{"compound": "cubic CsK3Br4", "space_group": "Pm-3m", "method": "PET-OMAD-S (machine-learned potential)", "cell volume V [Å³]": 310.6, "number of formula units Z": 1, "volume per atom [Å³]": 38.82}
{"compound": "monoclinic AlNbO4", "space_group": "P21/c", "method": "MACE-MPA-0 (machine-learned potential)", "cell volume V [Å³]": 115.9, "number of atoms in the cell": 12}
{"compound": "delafossite LuAgO2", "method": "TM", "cell volume V (hexagonal axes) [Å³]": 187.8, "number of formula units Z": 3}
{"compound": "AgScS2", "space_group": "P-4m2", "method": "r²SCAN+SOC", "cell volume V [Å³]": 96.38, "number of formula units Z": 1}
{"compound": "triclinic Sc2Au3P4", "space_group": "P-1", "method": "r²SCAN+rVV10", "cell volume V [Å³]": 1394, "number of atoms in the cell": 72}
{"compound": "cubic InGa7Sb8", "space_group": "F-43m", "method": "HSE06", "cell volume V [Å³]": 1900, "number of atoms in the cell": 64}
{"compound": "orthorhombic MoTa2W3", "space_group": "Cmm2", "method": "PET-OMAD-S (machine-learned potential)", "cell volume V [Å³]": 194.8, "number of formula units Z": 2, "volume per atom [Å³]": 16.23}
{"compound": "rhombohedral Rb3MoO3F3", "space_group": "R3", "method": "r2SCAN", "cell volume V (hexagonal axes, Z = 3) [Å³]": 569.2}
{"compound": "orthorhombic Mn4Fe3Al", "space_group": "Immm", "method": "PBEsol", "remark": "doubtful", "cell volume V [Å³]": 174.5, "number of atoms in the cell": 16}
{"compound": "Y5AgIn4", "space_group": "P4/mmm", "method": "r2SCAN", "cell volume V (Z = 1) [Å³]": 259.5}
{"compound": "NaInAs", "space_group": "C2/m", "method": "r2SCAN", "cell volume V (12 atoms) [Å³]": 301.5}
{"compound": "BaV10O17", "space_group": "C2/c", "method": "r²SCAN+U", "cell volume V (112 atoms) [Å³]": 1213}
{"compound": "BiNiO3", "space_group": "R3c", "method": "GAM", "cell volume V (hexagonal axes) [Å³]": 369.1, "number of atoms in the cell": 30}
{"compound": "trigonal SnGe", "space_group": "P3m1", "method": "PBE", "cell volume V [Å³]": 240.8, "number of formula units Z": 4}
{"compound": "Zr2NS", "space_group": "P63/mmc", "method": "MACE-MPA-0 (machine-learned potential)", "cell volume V (Z = 2) [Å³]": 121.8}
{"compound": "hexagonal ZrAuHg4", "space_group": "P6/mmm", "method": "SevenNet-l3i5 (machine-learned potential)", "cell volume V (6 atoms) [Å³]": 129.7, "volume per atom [Å³]": 21.62}
{"compound": "M'-type YTaO4", "method": "HSE06", "cell volume V [Å³]": 147.1, "number of atoms in the cell": 12, "volume per atom [Å³]": 12.26}
{"compound": "tetragonal CsKAgInCl6", "space_group": "P42/mmc", "method": "PBEsol", "cell volume V [Å³]": 556.7, "number of formula units Z": 2}
{"compound": "trigonal Mn2SeTe", "space_group": "P3m1", "method": "HISS", "remark": "not the ground state", "cell volume V (4 atoms) [Å³]": 118.6}
{"compound": "rhombohedral Ca2SCl2", "space_group": "R-3m", "method": "PET-OMat-S+D3(BJ) (machine-learned potential)", "cell volume V (hexagonal axes) [Å³]": 379.0, "number of formula units Z": 3}
{"compound": "KLa2MnO5", "space_group": "Immm", "method": "r²SCAN+rVV10", "cell volume V [Å³]": 273.0, "number of atoms in the cell": 18, "volume per atom [Å³]": 15.16}
{"compound": "trigonal CsIrS2", "space_group": "P-3m1", "method": "SevenNet-l3i5 (machine-learned potential)", "cell volume V [Å³]": 93.96, "number of formula units Z": 1}
{"compound": "monoclinic Nb2ReWSe8", "space_group": "Cm", "method": "rVV10", "cell volume V (24 atoms) [Å³]": 521.8}
{"compound": "cubic RbNa2As", "space_group": "Fm-3m", "method": "PBEsol", "cell volume V [Å³]": 418.6, "number of atoms in the cell": 16}